First-principles data

We ran r2SCAN with spin–orbit coupling on holes in Sr3Al2As4 (space group C2/c) and found that its absolute Seebeck coefficient S(T = 600 K) at doping level N = 1e+18 cm⁻³ is 497 μV K⁻¹, its absolute Seebeck coefficient S(T = 600 K) at doping level N = 1e+19 cm⁻³ is 302 μV K⁻¹, its absolute Seebeck coefficient S(T = 600 K) at doping level N = 1e+20 cm⁻³ is 133 μV K⁻¹ and its absolute Seebeck coefficient S(T = 600 K) at doping level N = 1e+21 cm⁻³ is 35 μV K⁻¹.
We ran DFT (r2SCAN) on half-Heusler TiNiSb and found that its CIE 1976 lightness is 74, its redness (a*) is -2, its CIELAB b* is -3 and its chroma (C*_ab) is 4.
We ran DFT (r2SCAN) on MnP-type PdSi (space group Pnma) and found that its V_zz at the Si nucleus is -2.36 ×10²¹ V/m² and its η of the EFG at Si is 0.21.
We ran hybrid DFT (HSE06) on La₃ONSe₂ (space group C2/m, monoclinic) and found that its calculated band-gap energy is 2.69 eV.
We ran DFT (r2SCAN) on SrY₅In₃ (space group P6₃/mcm, hexagonal) and found that its ⟨q_Bader⟩(Sr) is 1.10 e, its ⟨q_Bader⟩(Y) is 1.23 e and its ⟨q_Bader⟩(In) is -2.41 e.
When TbZnPO (space group R-3m) is calculated with DFT (r2SCAN) (remark: 4f levels left out), the E_hull is 0.0 meV/atom and the volumetric mass density is 6.81 g cm⁻³.
When ScZrFeNi (space group F4̄3m, cubic) is calculated with DFT (r2SCAN), the electronic DOS at the Fermi energy is 0.47 per eV per atom.
When non-crystalline zirconium scandium hafnium oxynitride (Sc/(Zr+Sc+Hf) = 0.32, Hf/(Zr+Sc+Hf) = 0.19, N/(N+O) = 0.09) is calculated with r2SCAN+rVV10 (remark: a learned potential made the glass), the gravimetric density is 5.806 g cm⁻³, the E is 149.543 GPa, the average cation coordination number is 6.181, the average bond distance is 2.125 angstrom and the energy of formation ΔE_f is -3.521 eV per atom.